CuH (space group P63mc), electrons / HSE06 + spin-orbit coupling / Seebeck coefficient at 300 K (doping 1e+18 per cm³) -479 μV/K / Seebeck coefficient at 300 K (doping 1e+19 per cm³) -283 μV/K / Seebeck coefficient at 300 K (doping 1e+20 per cm³) -110 μV/K / Seebeck coefficient at 300 K (doping 1e+21 per cm³) -28 μV/K
Na₂NiO₂ (space group Cmc2₁), electrons as charge carriers / r2SCAN+U + spin-orbit coupling / Seebeck coefficient at 300 K (doping 1e+18 per cm³) -780 μV/K / Seebeck coefficient at 300 K (doping 1e+19 per cm³) -582 μV/K / Seebeck coefficient at 300 K (doping 1e+20 per cm³) -384 μV/K / Seebeck coefficient at 300 K (doping 1e+21 per cm³) -188 μV/K
spinel Y2MgS4 (space group Fd-3m), electrons / HSE06 + spin-orbit coupling / Seebeck coefficient at 300 K (doping 1e+18 per cm³) -384 μV/K / Seebeck coefficient at 300 K (doping 1e+19 per cm³) -196 μV/K / Seebeck coefficient at 300 K (doping 1e+20 per cm³) -61 μV/K
silver nitrite (space group Imm2), electrons as charge carriers / r2SCAN + spin-orbit coupling (remark: The undoped crystal's own electrons and holes change the coefficient by 10 μV/K or more up to 10¹⁸ per cm³ at 900 K, and the second set's often at heavier doping and lower temperature too. Those values hang on the gap, and on giving electrons and holes the same relaxation time. r2SCAN usually makes a gap too narrow. HSE06 gives these bands a gap of 2.65 eV) / Seebeck coefficient at 300 K (doping 1e+18 per cm³) -662 μV/K / Seebeck coefficient at 300 K (doping 1e+19 per cm³) -464 μV/K / Seebeck coefficient at 300 K (doping 1e+20 per cm³) -271 μV/K / Seebeck coefficient at 300 K (doping 1e+21 per cm³) -102 μV/K
ordered Ba₀.₂₅Sr₀.₇₅BiO₃ (space group P1), electrons as charge carriers / HSE06 + spin-orbit coupling / Seebeck coefficient at 300 K (doping 1e+18 per cm³) -366 μV/K / Seebeck coefficient at 300 K (doping 1e+19 per cm³) -178 μV/K / Seebeck coefficient at 300 K (doping 1e+20 per cm³) -69 μV/K
Sb₂TeS₂ (space group R3̄m), electrons as charge carriers / HSE06 + spin-orbit coupling / Seebeck coefficient at 300 K (doping 1e+18 per cm³) -480 μV/K / Seebeck coefficient at 300 K (doping 1e+19 per cm³) -286 μV/K / Seebeck coefficient at 300 K (doping 1e+20 per cm³) -116 μV/K / Seebeck coefficient at 300 K (doping 1e+21 per cm³) -46 μV/K
InTiF5 (space group Immm), electrons / r2SCAN+U + spin-orbit coupling (remark: The electrons are so heavy that they may hop rather than move in bands, which the calculation assumes) / Seebeck coefficient at 300 K (doping 1e+18 per cm³) -762 μV/K / Seebeck coefficient at 300 K (doping 1e+19 per cm³) -564 μV/K / Seebeck coefficient at 300 K (doping 1e+20 per cm³) -365 μV/K / Seebeck coefficient at 300 K (doping 1e+21 per cm³) -166 μV/K
Ca2BiScO6 (space group P21/c), electrons / r2SCAN + spin-orbit coupling / Seebeck coefficient at 300 K (doping 1e+18 per cm³) -466 μV/K / Seebeck coefficient at 300 K (doping 1e+19 per cm³) -273 μV/K / Seebeck coefficient at 300 K (doping 1e+20 per cm³) -123 μV/K / Seebeck coefficient at 300 K (doping 1e+21 per cm³) -53 μV/K
Ba₂S₃ (space group I4₁md), electrons as charge carriers / HSE06 + spin-orbit coupling / Seebeck coefficient at 300 K (doping 1e+18 per cm³) -672 μV/K / Seebeck coefficient at 300 K (doping 1e+19 per cm³) -474 μV/K / Seebeck coefficient at 300 K (doping 1e+20 per cm³) -280 μV/K / Seebeck coefficient at 300 K (doping 1e+21 per cm³) -102 μV/K
Ca₂AlSbO₆ (space group P2₁/c), positive charge carriers (holes) / r2SCAN + spin-orbit coupling / Seebeck coefficient at 300 K (doping 1e+18 per cm³) 685 μV/K / Seebeck coefficient at 300 K (doping 1e+19 per cm³) 487 μV/K / Seebeck coefficient at 300 K (doping 1e+20 per cm³) 292 μV/K / Seebeck coefficient at 300 K (doping 1e+21 per cm³) 129 μV/K
BaHI (space group P4/nmm), holes / r2SCAN + spin-orbit coupling / Seebeck coefficient at 300 K (doping 1e+18 per cm³) 456 μV/K / Seebeck coefficient at 300 K (doping 1e+19 per cm³) 262 μV/K / Seebeck coefficient at 300 K (doping 1e+20 per cm³) 102 μV/K / Seebeck coefficient at 300 K (doping 1e+21 per cm³) 54 μV/K
In2S3 (space group I41/amd), holes / HSE06 + spin-orbit coupling / Seebeck coefficient at 300 K (doping 1e+18 per cm³) 622 μV/K / Seebeck coefficient at 300 K (doping 1e+19 per cm³) 424 μV/K / Seebeck coefficient at 300 K (doping 1e+20 per cm³) 225 μV/K / Seebeck coefficient at 300 K (doping 1e+21 per cm³) 30 μV/K